| Formula | Space group | Theory | Refractive index at 589 nm (at 49° from b) | Refractive index at 589 nm (at 31° from c) | Refractive index at 589 nm (at 7° from a) |
|---|---|---|---|---|---|
| SrAg(SO4)2 | No. 2 | r²SCAN shifted to the HSE06 gap | 1.80 | 2.29 | 3.02 |